Simulation summary

[RPBE] B2 CoTi [Pm-3m]: unit cell volume (Z = 1) = 27.31 Å³
[DFT (r2SCAN)] rhombohedral Cd2O6SbSc [R3]: unit cell volume (hexagonal axes, Z = 3) = 365.7 Å³, volume per atom = 12.19 Å³